GGA-PBEsol predicts that C replacing P (3-fold site) in NiPW (space group #157) (1-in-9 replacement) has a density of states within about 0.4 eV of the Fermi energy of 0.555 states/eV per atom.

GGA-PBEsol predicts that ZrPtGe (space group Pnma) (-0.5% biaxial strain in the (001) plane) has a density of states within about 0.4 eV of the Fermi energy of 0.283 states/eV per atom, a strain energy of 0.943 meV atom⁻¹ and a direction-averaged in-plane stress σip (positive for tension) of -1.614 GPa.